We ran PET-OMat-S (machine-learned potential) on hexagonal BaCuSb (space group P6_3/mmc, no. 194) and found that its conventional cell volume (6 atoms) is 177.3 Å³ and its volume per atom is 29.56 Å³.
We ran DFT-LDA on hexagonal WMo3S8 (space group P-6m2, no. 187) and found that its conventional cell volume is 205.0 Å³ and its number of formula units Z is 1.